orthorhombic MgGaNOF6 in Ima2 by DFT (r2SCAN) => unit cell volume 534.8 Å³, number of atoms in the cell 40
LaNiAl2 in Cmcm by PET-OMat-S (machine-learned potential) => unit cell volume (Z = 4) 317.0 Å³
D88 Zr5Si3 by BLYP => volume of the conventional unit cell (16 atoms) 321.4 Å³
PtGe2 in Pnnm by hybrid DFT (HSE06) => cell volume V (6 atoms) 105.6 Å³
orthorhombic MgTi3Pt4 in Pmma by DFT (r2SCAN) => cell volume V 247.7 Å³, number of atoms in the cell 16
W3Ta3PtAg in Pmmm by EAM (force field) (remark: doubtful: it relaxed to a cell whose proportions differ from the given one's by over 8%) => cell volume V 137.0 Å³, number of atoms in the cell 8
monoclinic Pd5Si in C2/m by DFT (r2SCAN) => conventional cell volume 349.2 Å³, number of atoms in the cell 24
monoclinic KGeH3 in P2_1/m by PET-OMAD-S (machine-learned potential) => unit-cell volume (Z = 2) 161.8 Å³, volume per atom 16.18 Å³
orthorhombic Sr4BiSb in Cmmm by MACE-MPA-0 (machine-learned potential) => conventional cell volume (Z = 4) 927.5 Å³
trigonal CaTcF6 in P312 by DFT (PBEsol) => cell volume V (Z = 1) 117.8 Å³, volume per atom 14.73 Å³
hexagonal YRu3AlSn in P6/mmm by DFT-LDA => volume of the conventional unit cell 210.3 Å³, number of formula units Z 2
MnP-type PtGe in Pnma by PET-MAD (a learned potential that was trained on r2SCAN), at its own relaxed structure and not DFT's => conventional cell volume 131.5 Å³, number of atoms in the cell 8
rhombohedral ScInSe2 in R-3m by SevenNet-0 (machine-learned potential) => volume of the conventional unit cell (hexagonal axes) 313.8 Å³, number of formula units Z 3, volume per atom 26.15 Å³
Hf4CN3 in I4/mmm by DFT (PBEsol) => volume of the conventional unit cell (16 atoms) 185.9 Å³, volume per atom 11.62 Å³
α-Mg3Sb2 by TM => cell volume V (Z = 1) 127.3 Å³
K2ZnTe2 in P-4m2 by r2SCAN+rVV10 => unit cell volume 162.6 Å³, number of atoms in the cell 5
Pb3HgS4 in Pmm2 by PET-OMat-S (machine-learned potential) => unit-cell volume 212.2 Å³, number of formula units Z 1
Ag2MnSiSe4 in Pc by DFT (r2SCAN) => unit cell volume 397.6 Å³, number of formula units Z 2
tetragonal Cs4BiCl in P4/mmm by r2SCAN+rVV10 => conventional cell volume (6 atoms) 328.4 Å³
tetragonal AlGaSe5 in I-4 by vdW-DF-C09 => unit-cell volume (Z = 2) 338.1 Å³, volume per atom 24.15 Å³
Sc3GaGe in Pm-3m by rev-vdW-DF2 => volume of the unit cell 124.9 Å³, number of formula units Z 1, volume per atom 24.97 Å³
rhombohedral NaSbF6 in R-3 by DFT (r2SCAN) => cell volume (hexagonal axes, Z = 3) 363.8 Å³, volume per atom 15.16 Å³
Au5Pd in P4/mmm by BLYP => unit-cell volume (Z = 1) 113.9 Å³, volume per atom 18.99 Å³
Fe2V4O13 in C2 by r2SCAN+U => unit-cell volume 871.7 Å³, number of formula units Z 2, volume per atom 22.94 Å³